Calculated properties

compound & symmetry & measured & functional & result \\
\hline
indium monoiodide (InI) & Cmcm, orthorhombic & electronic permittivity = 7.7 & DFT-r2SCAN & electronic permittivity 9.11 \\
ordered Na₀.₅Li₁.₅ZnCl₄ & R3̄m, rhombohedral & - & DFT-r2SCAN & electronic permittivity 2.90 \\
Rb₂NiTe₂ & Immm, orthorhombic & - & DFT-r2SCAN & electronic permittivity 6.42; lowest optical vibration at Γ 45 cm⁻¹; highest vibration at Γ, with the longitudinal shift 237 cm⁻¹ \\
cubic sodium tetraselenoantimonate & I4̄3m, cubic & - & DFT-r2SCAN & electronic permittivity 5.28; lowest optical vibration at Γ 55 cm⁻¹; highest vibration at Γ, with the longitudinal shift 266 cm⁻¹; mean frequency of the polar vibrations 66 cm⁻¹ \\
Ba₂ZrN₂Cl₂ & I4/mmm, tetragonal & - & DFT-r2SCAN & electronic permittivity 5.78 \\
chalcopyrite ZnSnAs2 & I-42d & electronic permittivity = 13 (in the basal plane) & DFT-r2SCAN & electronic permittivity 13.62 \\
Li₂AlCl₅ & P2₁, monoclinic & - & DFT-r2SCAN & electronic permittivity 2.46 \\
scheelite-type potassium tetraoxotechnetate(VII) & I4₁/a, tetragonal & - & DFT-r2SCAN & electronic permittivity 2.71; lowest optical vibration 69 cm⁻¹; highest vibration at Γ, with the longitudinal shift 970 cm⁻¹; width of negative permittivity between 770 and 1250 cm⁻¹ 46 cm⁻¹ \\
CsZn₄P₃ & P4/mmm, tetragonal & - & DFT-r2SCAN & electronic permittivity 8.58; lowest optical vibration at Γ 50 cm⁻¹; highest vibration at Γ, with the longitudinal shift 319 cm⁻¹; mean frequency of the polar vibrations 120 cm⁻¹ \\
La2Be2O5 & C2/c & - & DFT-r2SCAN & electronic permittivity 4.23; lowest optical vibration at Γ 56 cm⁻¹; highest vibration at Γ, with the longitudinal shift 909 cm⁻¹; lowest polar vibration 56 cm⁻¹; static birefringence 2.69 \\
BeO & P42/mnm & BeO (alpha, P63mc): electronic permittivity = 3 (300 K, approximate) & DFT-r2SCAN & electronic permittivity 2.88; lowest optical vibration 189 cm⁻¹; highest vibration at Γ, with the longitudinal shift 1171 cm⁻¹; polar coupling factor 1/ε∞ − 1/ε0 0.200 \\
Mg₃Ga₂N₄ & P3̄m1, trigonal & - & DFT-r2SCAN & electronic permittivity 5.64; lowest optical vibration at Γ 107 cm⁻¹; highest vibration at Γ, with the longitudinal shift 774 cm⁻¹ \\
rubidium tantalate (RbTaO₃) & R3̄, rhombohedral & - & DFT-r2SCAN & electronic permittivity 3.36; lowest optical vibration at Γ 83 cm⁻¹; highest vibration at Γ, with the longitudinal shift 791 cm⁻¹ \\
PbI2 & Fd-3m & PbI2 (2H, P-3m1): electronic permittivity = 5.9 (along c) & DFT-r2SCAN & electronic permittivity 5.38 \\
hexagonal Li2O2 & P63/mmc & - & DFT-r2SCAN & electronic permittivity 2.88; lowest optical vibration at Γ 136 cm⁻¹; highest vibration at Γ, with the longitudinal shift 835 cm⁻¹ \\
K₂(BF₄)F & P2₁/c, monoclinic & - & DFT-r2SCAN & electronic permittivity 1.89 \\
SrGa₂SiS₆ & P1, triclinic & - & DFT-r2SCAN & electronic permittivity 5.20 \\
RbVB2O6 & Pna21 & - & DFT-r2SCAN & electronic permittivity 3.31; lowest optical vibration at Γ 48 cm⁻¹; highest vibration at Γ, with the longitudinal shift 1511 cm⁻¹ \\
Ba₂BiBrCl₆ & Imm2, orthorhombic & - & DFT-r2SCAN & electronic permittivity 4.03 \\
calcium titanium trioxide (CaTiO₃) & R3c, rhombohedral & CaTiO3 (Pnma): electronic permittivity = 6 (300 K) & DFT-r2SCAN & electronic permittivity 5.22; lowest optical vibration at Γ 107 cm⁻¹; highest vibration at Γ, with the longitudinal shift 831 cm⁻¹; mean frequency of the polar vibrations 169 cm⁻¹ \\
Tl2SrI4 & I4/mmm & - & DFT-r2SCAN & electronic permittivity 4.87 \\
CdSn₂Br₆ & C2/m, monoclinic & - & DFT-r2SCAN & electronic permittivity 5.25 \\
scandium trichloride (ScCl₃) & R3̄, rhombohedral & - & DFT-r2SCAN & electronic permittivity 3.27 \\
Sr₂ZnTeO₆ & C2/m, monoclinic & - & DFT-r2SCAN & electronic permittivity 3.92; lowest optical vibration at Γ 58 cm⁻¹; highest vibration at Γ, with the longitudinal shift 738 cm⁻¹; mean frequency of the polar vibrations 176 cm⁻¹ \\